Simulation summary

Calculations on MoSeI (space group F4̄3m) with r2SCAN shifted to the HSE06 gap yield a 589 nm absorption coefficient due to k-conserving transitions of 1.8 per μm and an ideal solar cell efficiency η (thickness L = 0.5 μm, direct absorption) of 18.8 %.

With r2SCAN+rVV10 shifted to the HSE06 gap, we obtain for C₁₂H₁₆N₄Na (space group C2/c) a 589 nm absorption coefficient due to k-conserving transitions of 3.7 per μm.

With r2SCAN+rVV10 shifted to the HSE06 gap, we obtain for alpha-caesium tin iodide a 589 nm absorption coefficient due to k-conserving transitions of 27 per μm and an ideal solar cell efficiency η (thickness L = 0.5 μm, direct absorption) of 13.8 %.